DFT results

Calculations on titanium(IV) carbide in No. 187 with LDA yield a unit-cell volume of 20.65 Å³ and a number of atoms in the cell of 2. Calculations on AlB2P3 in P3m1 with r2SCAN yield a unit cell volume of 86.68 Å³, a number of atoms in the cell of 6 and a volume per atom of 14.45 Å³. With HSE06, we obtain for Cs$_{2}$O$_{11}$Sb$_{4}$ in No. 12 a cell volume of 1102 Å³ and a number of formula units Z of 4. Calculations on HgGeSe in Pmn21 with PBEsol yield a unit cell volume (6 atoms) of 149.4 Å³. With PET-OMat-S (machine-learned potential), we obtain for AlInIr$_{6}$V$_{4}$ in No. 139 a volume of the conventional unit cell of 348.2 Å³, a number of formula units Z of 2 and a volume per atom of 14.51 Å³. Calculations on Pt$_{3}$Te$_{8}$W in No. 44 with rev-vdW-DF2 yield a unit cell volume (Z = 2) of 627.9 Å³. Calculations on Al$_{7}$As$_{7}$FGa$_{6}$MoSb$_{6}$ in No. 146 with r²SCAN+rVV10 yield a unit cell volume (hexagonal axes) of 2097 Å³ and a number of formula units Z of 3. Calculations on Co$_{2}$ScSi$_{2}$Zr in No. 26 with r2SCAN yield a unit-cell volume of 176.9 Å³ and a number of formula units Z of 2.